BaSr2Zn2Ga2 (R-3m) / r²SCAN+rVV10 / magnetisation 0.036 T / spin polarisation at Fermi level 49 %
YRh4O8 (R-3m) / DFT (r2SCAN) / magnetisation 0.071 T / spin polarisation at Fermi level -72 %
Ac2CoMnO6 (Fm-3m) / r²SCAN+U / magnetisation 0.57 T
MnPaO5 (C2/c) / DFT (r2SCAN) / magnetisation 0.26 T / spin polarisation at Fermi level 99 %
tetragonal Mn2FeRh (I-4m2) / DFT (r2SCAN) / magnetisation 0.70 T / spin polarisation at Fermi level -18 %
cubic Rb3MnH6 (Fm-3m) / DFT (r2SCAN) / magnetisation 0.14 T
CoPd12Sn3 (P4/mmm) / DFT (r2SCAN) / magnetisation 0.16 T / spin polarisation at Fermi level -21 %
monoclinic Mn2FePt8 (C2/m) / DFT (r2SCAN) / magnetisation 0.32 T / spin polarisation at Fermi level -23 %
triclinic V9O17 (P-1) / DFT (r2SCAN) / magnetisation 0.50 T / spin polarisation at Fermi level 100 %
orthorhombic Fe2PdPt3 (Fddd) / DFT (r2SCAN) / magnetisation 1.06 T / spin polarisation at Fermi level -37 %
monoclinic Ni5CoBr12 (C2/m) / r²SCAN+U+rVV10 / magnetisation 0.027 T
hexagonal Co6ZnAs4 (P-6m2) / DFT (r2SCAN) / magnetisation 0.22 T / spin polarisation at Fermi level 13 %
VMn2CoIr2Ga2 (P-4m2) / DFT (r2SCAN) / magnetisation 0.54 T / spin polarisation at Fermi level 7 %
monoclinic Ba4GdPd3O12 (C2/m) / DFT (r2SCAN) / magnetisation 0.23 T / spin polarisation at Fermi level 89 %
C18H38FeN14Ni (P-1) / r²SCAN+rVV10 / magnetisation 0.040 T
trigonal PdCrIrO6 (P-31c) / DFT (r2SCAN) / magnetisation 0.13 T / spin polarisation at Fermi level 100 %